Computed values

r2SCAN+D3(BJ) gives In2SeS (space group Cm) a unit cell volume of 203.2 Å³ and a number of formula units Z of 2.
r2SCAN+rVV10 gives K2Ce2MgSe6 (space group C2/m) a unit cell volume of 677.4 Å³ and a number of atoms in the cell of 22.
MS1 predicts that CdAg (space group I4_1/amd) has a volume of the unit cell (Z = 4) of 148.1 Å³.
SevenNet-0 (machine-learned potential) gives InBN2 (space group P3m1) a cell volume (4 atoms) of 43.03 Å³.
r²SCAN predicts that hexagonal gadolinium(III) hydroxide has a unit cell volume (Z = 2) of 125.6 Å³.
PET-OMAD-S (machine-learned potential) gives Sr2NBr (space group R-3m) a unit cell volume (hexagonal axes, Z = 3) of 284.9 Å³ and a volume per atom of 23.74 Å³.
rev-vdW-DF2 gives zirconium(IV) sulfide (ZrS2) (space group P-3m1) a cell volume (3 atoms) of 67.45 Å³.
rVV10 gives TiMnS4 (space group P2/m) a cell volume V of 115.9 Å³, a number of atoms in the cell of 6 and a volume per atom of 19.32 Å³.
PBE gives NaBa3N (space group P6_3/mmc) a volume of the unit cell (Z = 2) of 433.8 Å³ and a volume per atom of 43.38 Å³.
EAM (force field) gives Ta5Fe (space group P4/mmm) a volume of the conventional unit cell (Z = 1) of 99.90 Å³ and a volume per atom of 16.65 Å³.
PBEsol gives SrAg2ZrSn2 (space group R3m) a volume of the conventional unit cell (hexagonal axes, 18 atoms) of 447.7 Å³.
r²SCAN predicts that K9Pb (space group R-3) has a unit-cell volume (hexagonal axes) of 2061 Å³ and a number of formula units Z of 3.
r²SCAN predicts that CaMgAsBr (space group P4/nmm) has a cell volume V (8 atoms) of 200.8 Å³.
r²SCAN predicts that CsBa2La18Cu32Au6 (space group R-3m) has a volume of the unit cell (hexagonal axes) of 4117 Å³, a number of formula units Z of 3 and a volume per atom of 23.26 Å³.
LDA+U predicts that Si2CO2 (space group I-4m2) has a unit-cell volume (Z = 2) of 101.7 Å³ and a volume per atom of 10.17 Å³.
r2SCAN+rVV10 predicts that antiperovskite Ti3InN has a unit cell volume (5 atoms) of 72.57 Å³.
vdW-DF-cx predicts that Ag2Te5 (space group R-3m) has a cell volume (hexagonal axes) of 560.3 Å³ and a number of atoms in the cell of 21.
PBEsol gives trinickel boride (Ni3B) (space group Cmcm) a unit cell volume of 145.3 Å³, a number of atoms in the cell of 16 and a volume per atom of 9.083 Å³.
MACE-MPA-0 (machine-learned potential) predicts that Li2TiTeO6 (space group R3) has a unit cell volume (hexagonal axes, Z = 3) of 334.3 Å³ and a volume per atom of 11.14 Å³.
r2SCAN+SOC predicts that Ti2GaC (space group R3m) has a cell volume (hexagonal axes) of 163.6 Å³ and a number of formula units Z of 3.
r2SCAN+rVV10 gives SbTe2IO12 (space group P-1) a volume of the unit cell of 182.6 Å³, a number of formula units Z of 1 and a volume per atom of 11.41 Å³.
PBEsol predicts that BaSn3 (space group I4/mmm) has a unit cell volume of 966.7 Å³ and a number of atoms in the cell of 32.
r²SCAN gives Mg2BeF6 (space group P-31m) a unit cell volume of 83.79 Å³, a number of atoms in the cell of 9 and a volume per atom of 9.310 Å³.
MACE-MPA-0 (machine-learned potential) predicts that PtAl (space group P4/mmm) has a volume of the conventional unit cell of 29.48 Å³ and a number of atoms in the cell of 2.